Computed values

LaZnSi2 [P21/m], +1.5% uniaxial strain along [100] | DFT (r2SCAN) | d<sub>max</sub> from Zn to its first coordination shell: 2.550 Å | mean lateral strain ε<sub>lat</sub>: -0.383 %